Computed values

Formula; Space group; Case; Theory; Remark; Result
Ti8Nb; #139; -; r2SCAN; -; "wavelength of the dip in reflectivity 510 nm; reflectance at the dip 50 %"
CaCuAs; P63/mmc; C on As's site, in the growth that favours it most; r2SCAN with HSE06 band edges; -; "E_form at the VBM (q = 0) 2.29 eV; E_form at the VBM (q = -1) 2.29 eV"
FeNiZn2; P4/mmm; -; PBEsol+SOC; -; net magnetic moment μ 0.56 μB/atom
4H-SiC covered by a-Al0.8Hf0.2O1.6; -; -; r2SCAN with hybrid band edges; "a learned potential made the glass; this method failed a lab check: barrier for electrons"; conduction band offset (CBO, the insulator relative to the semiconductor) 1.222 eV